{"compound": "indium tin sulfide (In₂Sn₃S₇)", "space_group": "#11", "method": "DFT (r2SCAN)", "isochoric heat capacity (50 K) [J/(mol K)]": 95, "isochoric heat capacity (100 K) [J/(mol K)]": 186, "isochoric heat capacity (200 K) [J/(mol K)]": 259, "isochoric heat capacity (298 K) [J/(mol K)]": 280, "isochoric heat capacity (600 K) [J/(mol K)]": 294, "isochoric heat capacity (1000 K) [J/(mol K)]": 298}
{"compound": "tantalum tungsten molybdenum nitride (TaW₄MoN₆)", "space_group": "#187", "system": "+1.5% biaxial strain in the (11-20) plane", "method": "PBEsol+DMFT", "electronic heat capacity coefficient γ [mJ/(mol K²)]": 14.70}
{"compound": "barium magnesium gold germanide (Ba₂Mg₄AuGe₃)", "space_group": "#115", "method": "DFT (r2SCAN)", "energy above hull [meV/atom]": 38, "cohesive energy [eV/atom]": 3.15, "states at Fermi level [per eV per atom]": 0.23, "unenhanced Sommerfeld coefficient [mJ/(mol K²)]": 5.5, "density [g/cm³]": 5.24, "formation energy with spin-orbit coupling [eV/atom]": -0.554}
{"compound": "lithium hafnium nitride (LiHf₂N₃)", "space_group": "#71", "method": "r²SCAN, quasi-harmonic to first order, at constant pressure, with the electrons' part, if any", "heat capacity at constant pressure at 300 K by r2SCAN [J/(mol K)]": 117.0}
{"compound": "La₂NiZn₃Ga₄ intermetallic", "space_group": "#115", "method": "DFT (r2SCAN)", "energy above hull [meV/atom]": 45, "cohesive energy [eV/atom]": 3.38, "states at Fermi level [per eV per atom]": 0.43, "unenhanced Sommerfeld coefficient [mJ/(mol K²)]": 10.2, "density [g/cm³]": 7.10}
{"compound": "LuTiZr₆ intermetallic", "space_group": "#187", "method": "PBEsol+DMFT", "electronic heat capacity coefficient γ [mJ/(mol K²)]": 14.680}
{"compound": "Sc3Ir2Co", "space_group": "P-3m1", "method": "PBEsol+DMFT", "electronic heat capacity coefficient γ [mJ/(mol K²)]": 7.710}
{"compound": "CoPt3", "space_group": "P4/nmm", "system": "on the lattice of CoMn3", "method": "PBEsol+DMFT", "electronic heat capacity coefficient γ [mJ/(mol K²)]": 18.056}
{"compound": "(SiO₂)₀.₅₂₆(MgO)₀.₄₂₁(Li₂O)₀.₀₅₃ glass", "method": "r²SCAN+rVV10", "remark": "a learned potential made the glass", "vibrational entropy at 300 K [k_B per atom]": 1.80, "zero-point energy [meV/atom]": 91.7}
{"compound": "calcium zirconium niobium nitride (Ca₂ZrNbN₄)", "space_group": "#10", "method": "DFT (r2SCAN)", "energy above hull [meV/atom]": 15, "cohesive energy [eV/atom]": 6.00, "states at Fermi level [per eV per atom]": 0.22, "unenhanced Sommerfeld coefficient [mJ/(mol K²)]": 4.16, "density [g/cm³]": 5.26}
{"compound": "SrCaAgGa", "space_group": "Amm2", "method": "DFT (r2SCAN)", "energy above hull [meV/atom]": 71, "cohesive energy [eV/atom]": 2.74, "states at Fermi level [per eV per atom]": 0.86, "unenhanced Sommerfeld coefficient [mJ/(mol K²)]": 8.08, "density [g/cm³]": 4.35}
{"compound": "Co₃RhAl₄ intermetallic", "space_group": "#123", "method": "DFT (r2SCAN)", "energy above hull [meV/atom]": 7, "cohesive energy [eV/atom]": 4.94, "states at Fermi level [per eV per atom]": 0.22, "unenhanced Sommerfeld coefficient [mJ/(mol K²)]": 4.24, "density [g/cm³]": 6.79}